{"compound": "AuAlS2", "space_group": "P2/c", "method": "HSE06 hybrid DFT", "calculated band gap [eV]": 1.3}
{"compound": "CaAgBi", "space_group": "No. 186", "method": "r²SCAN + SOC", "remark": "The undoped crystal's own electrons and holes change the coefficient by 10 μV/K or more up to 10²⁰ per cm³ at 300 K, up to 10²⁰ at 600 K and up to 10²⁰ at 900 K, and the second set's often at heavier doping and lower temperature too. Those values, of which some even have their sign reversed, hang on the overlap, and on giving electrons and holes the same relaxation time. r2SCAN can close a real gap. HSE06 gives these bands no gap", "undoped Seebeck coefficient (a, 300 K) [μV/K]": -54, "undoped Seebeck coefficient (a, 600 K) [μV/K]": -77, "undoped Seebeck coefficient (a, 900 K) [μV/K]": -89, "undoped Seebeck coefficient (c, 300 K) [μV/K]": -11, "undoped Seebeck coefficient (c, 600 K) [μV/K]": -7, "undoped Seebeck coefficient (c, 900 K) [μV/K]": -7}
{"compound": "orthorhombic CuGeO3", "space_group": "No. 51", "method": "PBEsol+D3(BJ)", "remark": "doubtful: it includes the strain energy of another functional's geometry", "formation energy [eV per atom]": -1.2}
{"compound": "Hf3ZrN3", "space_group": "No. 217", "method": "r2SCAN meta-GGA", "electrons per atom (filled shells, Hf 5d)": 2.5, "band centre from the Fermi level (filled shells, Hf 5d) [eV]": -3.84, "electrons per atom (filled shells, Zr 4d)": 2.8, "band centre from the Fermi level (filled shells, Zr 4d) [eV]": -2.28, "electrons per atom (filled shells, N 2p)": 4.1, "band centre from the Fermi level (filled shells, N 2p) [eV]": -5.62}
{"compound": "C7H14INaO6", "space_group": "No. 20", "method": "HSE06 hybrid DFT", "calculated band gap [eV]": 6.2}
{"compound": "Rb4Ga2S5", "space_group": "No. 2", "method": "r²SCAN+rVV10", "mean Bader basin volume (Rb) [Å³]": 28.3, "mean Bader basin volume (Ga) [Å³]": 12.7, "mean Bader basin volume (S) [Å³]": 35.3}
{"compound": "cubic Y2O3", "system": "C-for-O substitution", "method": "DD-RSH-CAM", "remark": "further charges may be stable", "transition level above valence band (-1/-2) [eV]": 5.34, "transition level below conduction band (-1/-2) [eV]": 1.72}
{"compound": "K2Co(SeO3)2", "space_group": "No. 12", "method": "HSE06 hybrid DFT", "sizes of the largest moments within atomic spheres (Co) [μB]": 2.66}